K3Ta3O6(BO3)2 (space group P-62m)
functional: r2SCAN meta-GGA
avg. Bader vol. (K): 17.9 Å³
avg. Bader vol. (Ta): 8.9 Å³
avg. Bader vol. (B): 1.8 Å³
avg. Bader vol. (O): 14.8 Å³